ordered CdTe0.5S0.5 in P-4m2 was studied in GGA-PBEsol, where its average linear thermal expansion coefficient at room temperature equals 4.904 10⁻⁶/K, its Grüneisen parameter at room temperature equals 0.544, its constant-pressure heat capacity at room temperature equals 47.80 J/(mol K) and its S at 298.15 K equals 84.46 J/(mol K). SrCoGe2O6 in R3 was studied in PET-OMat, harmonic, on a structure that the potential relaxed and DFT didn't, where its ω_upper/ω_lower of the lowest phonon gap (MLIP, 1 if none) equals 1, its vibrational zero-point energy calculated with a machine learning force field equals 64.7 meV atom⁻¹ and its vibrational entropy at 298 K from a machine-learning potential equals 194 J/(mol K). Within GGA-PBEsol, full-Heusler TiRu2Al is found to have a lowest optical phonon frequency at Γ (imaginary shown as negative) of 191.8 1/cm, an average linear thermal expansion coefficient at room temperature of 7.063 10⁻⁶/K, a Grüneisen parameter at room temperature of 1.730, a constant-pressure heat capacity at room temperature of 93.28 J/(mol K) and a S at 298.15 K of 105.60 J/(mol K). Within PBEsol, quasi-harmonic to first order, at constant pressure, with the electrons' part, if any, Tb2CdTl3 in P3m1 is found to have a heat capacity at constant pressure at 300 K by PBEsol of 154.2 J/(mol K). B2 CoAl in Pm-3m (at 9 GPa) was studied in GGA-PBEsol, where its average linear thermal expansion coefficient at room temperature equals 7.365 10⁻⁶/K, its Grüneisen parameter at room temperature equals 1.573, its constant-pressure heat capacity at room temperature equals 42.74 J/(mol K) and its S at 298.15 K equals 39.18 J/(mol K). As measured, CoAl (cubic, Pm-3m) at ambient pressure has a standard entropy of 54.4 J/(mol K) (298 K). RhO(OH) in R3m was studied in r²SCAN+D4, harmonic, where its edge wavenumber ratio ν_high/ν_low for the first gap in the r2SCAN lattice vibration spectrum (1 in the absence of a gap) equals 1.19, its DFT-r2SCAN zero point energy equals 126.7 meV atom⁻¹, its vibrational entropy S_vib at 298 K (r2SCAN) equals 44.0 J/(mol K) and its Cv (r2SCAN, harmonic, T = 298 K) equals 54.0 J/(mol K). SrMgVN3 in P21 was studied in r²SCAN, harmonic, at constant volume, where its Cv (r2SCAN, harmonic, T = 298 K) equals 110.4 J/(mol K). Within r²SCAN+rVV10, harmonic, at constant volume, Lu2TeO6 in P2_12_12 is found to have a Cv (r2SCAN, harmonic, T = 298 K) of 169.2 J/(mol K). HfAuGa in P-6m2 (element: Au) was studied in PBEsol, harmonic, at constant volume, where its constant-volume heat capacity at 298 K (PBEsol, harmonic approximation) equals 72.0 J/(mol K). Within PET-OMAD-S (machine-learned potential), rock-salt SnTe is found to have an average linear thermal expansion coefficient at room temperature of 15.81 10⁻⁶/K, a Grüneisen parameter at room temperature of 1.562, a constant-pressure heat capacity at room temperature of 50.30 J/(mol K) and a S at 298.15 K of 99.94 J/(mol K). Experimentally, it has a linear thermal expansion coefficient of 21 10⁻⁶/K (cubic, 270 K), a heat capacity of 12.422 cal/(mol K) (298 K) and a standard entropy of 98.7 J/(mol K) (298 K). TiMoN2 in P-6m2 was studied in PET-OMAD-S (machine-learned potential), where its S at 298.15 K equals 56.08 J/(mol K). DyMg4CuAg4 in P4mm was studied in PBEsol, quasi-harmonic to first order, at constant pressure, with the electrons' part, if any, where its heat capacity at constant pressure at 300 K by PBEsol equals 250 J/(mol K).